{"formula": "Nb4Mn6NiBe", "sg": "P-3m1", "case": "(20-21) surface plane, non-spin-polarized", "xc": "PBEsol", "surface energy γ [J/m^2]": 3.4}
{"formula": "ZrCr2", "sg": "Cmcm", "case": "(111) surface plane", "xc": "r2SCAN", "surface energy γ [J/m^2]": 2.0}
{"formula": "Y2Ni", "sg": "P3m1", "case": "(10-11) surface", "xc": "r2SCAN", "remark": "perhaps lowered by a distortion", "surface energy γ [J/m^2]": 1.0}
{"formula": "Tm13In2", "sg": "C2/m", "case": "(001) surface", "xc": "r2SCAN", "surface energy γ [J/m^2]": 1.1}
{"formula": "KLaNb2O7", "sg": "Amm2", "case": "(001) surface plane", "xc": "r2SCAN+rVV10", "surface energy γ [J/m^2]": 0.4}
{"formula": "Ta3O7Br", "sg": "Cmcm", "case": "(010) surface plane", "xc": "r2SCAN", "surface energy γ [J/m^2]": 0.0}
{"formula": "MgInF5", "sg": "C2/c", "case": "(110) surface", "xc": "r2SCAN", "remark": "perhaps lowered by a distortion", "surface energy γ [J/m^2]": 0.3}
{"formula": "L10 PdAg", "case": "(001) surface plane", "xc": "r2SCAN", "surface energy γ [J/m^2]": 1.4}